Computed values

| formula | space group | functional | result |
|---|---|---|---|
| AgInGeTe3S | P1, no. 1 | PET-OMat-S (machine-learned potential) | volume of the conventional unit cell (Z = 1) 230.7 Å³ |
| HfVSi | F-43m, no. 216 | DFT (PBE) | cell volume (Z = 4) 233.6 Å³; volume per atom 19.47 Å³ |
| BaCaMo4O8 | Amm2, no. 38 | hybrid DFT (HSE06) | conventional cell volume 327.4 Å³; number of formula units Z 2 |
| SrCoHgGa2 | P4/mmm | DFT (r2SCAN) | unit cell volume 106.9 Å³; number of atoms in the cell 5 |
| Cu2Ga2Se3Te | C2 | hybrid DFT (HSE06) | volume of the conventional unit cell 375.6 Å³; number of atoms in the cell 16 |
| ZrTeSe2S2 | P-1, no. 2 | rVV10 | cell volume (Z = 2) 311.2 Å³ |
| Rb2MgZn2Se4 | C2/m, no. 12 | DFT (r2SCAN) | unit-cell volume 477.9 Å³; number of formula units Z 2 |
| BeHg4S5 | R3m, no. 160 | DFT (PBEsol) | unit-cell volume (hexagonal axes) 693.1 Å³; number of atoms in the cell 30 |
| Rb2SnF6 (rubidium hexafluorostannate) | Fm-3m, no. 225 | SevenNet-0 (machine-learned potential) | unit cell volume 730.8 Å³; number of formula units Z 4 |
| RbF3 | I4/mcm, no. 140 | r2SCAN+rVV10 | unit cell volume 274.9 Å³; number of formula units Z 4 |
| KTl3Sb2Se6 | C2/m, no. 12 | r2SCAN+rVV10 | unit cell volume (24 atoms) 680.4 Å³ |
| La2NiSn | Pnma, no. 62 | DFT (PBEsol) | cell volume 429.2 Å³; number of atoms in the cell 16 |